Computed values

- LaNi2Si2 (I4/mmm): DFT (r2SCAN) one-dimensional rms displacement of La atoms at 298 K 0.070 Å, one-dimensional rms displacement of Ni atoms at 298 K 0.092 Å, one-dimensional rms displacement of Si atoms at 298 K 0.083 Å
- monoclinic IrCoSr₃O₆ (C2/c): r2SCAN+U one-dimensional rms displacement of Sr atoms at 298 K 0.077 Å, one-dimensional rms displacement of Co atoms at 298 K 0.094 Å, one-dimensional rms displacement of Ir atoms at 298 K 0.058 Å, one-dimensional rms displacement of O atoms at 298 K 0.089 Å
- cubic Cr₄InMnSe₈ (F-43m): DFT (r2SCAN) one-dimensional rms displacement of Mn atoms at 298 K 0.103 Å, one-dimensional rms displacement of In atoms at 298 K 0.099 Å, one-dimensional rms displacement of Cr atoms at 298 K 0.092 Å, one-dimensional rms displacement of Se atoms at 298 K 0.095 Å
- cubic Ga₄Pt₁₃Y₆ (Im-3m): DFT (r2SCAN) one-dimensional rms displacement of Y atoms at 298 K 0.081 Å, one-dimensional rms displacement of Pt atoms at 298 K 0.078 Å, one-dimensional rms displacement of Ga atoms at 298 K 0.087 Å
- monoclinic PaY₂Cs₂Se₆ (C2/m): r2SCAN+rVV10 one-dimensional rms displacement of Cs atoms at 298 K 0.152 Å, one-dimensional rms displacement of Y atoms at 298 K 0.103 Å, one-dimensional rms displacement of Pa atoms at 298 K 0.096 Å, one-dimensional rms displacement of Se atoms at 298 K 0.107 Å
- monoclinic FeLi₂F₅ (C2/c): r2SCAN+U one-dimensional rms displacement of Li atoms at 298 K 0.135 Å, one-dimensional rms displacement of Fe atoms at 298 K 0.088 Å, one-dimensional rms displacement of F atoms at 298 K 0.113 Å
- cubic Al₂Nb₃N (P4₁32): DFT (r2SCAN) one-dimensional rms displacement of Nb atoms at 298 K 0.056 Å, one-dimensional rms displacement of Al atoms at 298 K 0.067 Å, one-dimensional rms displacement of N atoms at 298 K 0.065 Å
- Ag2CdSnTe3S (Cm): r2SCAN+rVV10 one-dimensional rms displacement of Ag atoms at 298 K 0.206 Å, one-dimensional rms displacement of Cd atoms at 298 K 0.162 Å, one-dimensional rms displacement of Sn atoms at 298 K 0.126 Å, one-dimensional rms displacement of Te atoms at 298 K 0.149 Å, one-dimensional rms displacement of S atoms at 298 K 0.141 Å
- BaCa2SbP (P4mm): r2SCAN+rVV10 one-dimensional rms displacement of Ba atoms at 298 K 0.148 Å, one-dimensional rms displacement of Ca atoms at 298 K 0.129 Å, one-dimensional rms displacement of Sb atoms at 298 K 0.127 Å, one-dimensional rms displacement of P atoms at 298 K 0.114 Å
- hexagonal Ba₇Cl₂F₁₂ (P-6): DFT (r2SCAN) one-dimensional rms displacement of Ba atoms at 298 K 0.095 Å, one-dimensional rms displacement of Cl atoms at 298 K 0.121 Å, one-dimensional rms displacement of F atoms at 298 K 0.121 Å
- anti-bixbyite magnesium phosphide: DFT (r2SCAN) one-dimensional rms displacement of Mg atoms at 298 K 0.100 Å, one-dimensional rms displacement of P atoms at 298 K 0.089 Å
- orthorhombic bismuth manganite: r2SCAN+U one-dimensional rms displacement of Bi atoms at 298 K 0.087 Å, one-dimensional rms displacement of Mn atoms at 298 K 0.068 Å, one-dimensional rms displacement of O atoms at 298 K 0.094 Å
- tetragonal SnCdTl₂Te₄ (I-42m): r2SCAN+rVV10 one-dimensional rms displacement of Tl atoms at 298 K 0.203 Å, one-dimensional rms displacement of Cd atoms at 298 K 0.160 Å, one-dimensional rms displacement of Sn atoms at 298 K 0.131 Å, one-dimensional rms displacement of Te atoms at 298 K 0.137 Å
- cubic Pb₂Hg₄O₁₉N₆ (Fd-3m): DFT (r2SCAN) one-dimensional rms displacement of Pb atoms at 298 K 0.151 Å, one-dimensional rms displacement of Hg atoms at 298 K 0.172 Å, one-dimensional rms displacement of N atoms at 298 K 0.151 Å, one-dimensional rms displacement of O atoms at 298 K 0.178 Å
- D0a Ni₃Mo: DFT (r2SCAN) one-dimensional rms displacement of Mo atoms at 298 K 0.057 Å, one-dimensional rms displacement of Ni atoms at 298 K 0.065 Å
- cubic cesium iodide (Fm-3m): r2SCAN+rVV10 one-dimensional rms displacement of Cs atoms at 298 K 0.208 Å, one-dimensional rms displacement of I atoms at 298 K 0.213 Å
- monoclinic IrSnSe (P2₁/c): DFT (r2SCAN) one-dimensional rms displacement of Sn atoms at 298 K 0.067 Å, one-dimensional rms displacement of Ir atoms at 298 K 0.057 Å, one-dimensional rms displacement of Se atoms at 298 K 0.064 Å
- hexagonal NbNaSeS (P6₃mc): DFT (r2SCAN) one-dimensional rms displacement of Na atoms at 298 K 0.112 Å, one-dimensional rms displacement of Nb atoms at 298 K 0.066 Å, one-dimensional rms displacement of Se atoms at 298 K 0.074 Å, one-dimensional rms displacement of S atoms at 298 K 0.076 Å
- orthorhombic ordered Mg₀.₇₅Cd₀.₂₅O (Pmmm): DFT (r2SCAN) one-dimensional rms displacement of Mg atoms at 298 K 0.072 Å, one-dimensional rms displacement of Cd atoms at 298 K 0.063 Å, one-dimensional rms displacement of O atoms at 298 K 0.073 Å
- tetragonal yttrium pyrogermanate (P4₃2₁2): DFT (r2SCAN) one-dimensional rms displacement of Y atoms at 298 K 0.067 Å, one-dimensional rms displacement of Ge atoms at 298 K 0.065 Å, one-dimensional rms displacement of O atoms at 298 K 0.090 Å
- tetragonal Pt₄TiHf₂Sb₄ (I-42m): DFT (r2SCAN) one-dimensional rms displacement of Hf atoms at 298 K 0.064 Å, one-dimensional rms displacement of Ti atoms at 298 K 0.069 Å, one-dimensional rms displacement of Pt atoms at 298 K 0.069 Å, one-dimensional rms displacement of Sb atoms at 298 K 0.071 Å